Computed values

When Hg₈Mg (I4/mmm, No. 139) is calculated with PET-OMAD-S (machine-learned potential) (remark: doubtful: it relaxed to a cell whose proportions differ from the given one's by over 8%), the volume of the unit cell (18 atoms) is 400.8 Å³. We ran MACE-MPA-0 (machine-learned potential) on TiLuSi (P4/nmm, No. 129) and found that its volume of the conventional unit cell is 116.0 Å³, its number of atoms in the cell is 6 and its volume per atom is 19.33 Å³. We ran HSE06 hybrid DFT on Zn₄AgZr (F4̄3m, No. 216) and found that its volume of the unit cell (Z = 4) is 394.0 Å³. When ScZr3Ru4 (Pmm2) is calculated with r2SCAN meta-GGA, the cell volume is 141.0 Å³ and the number of atoms in the cell is 8.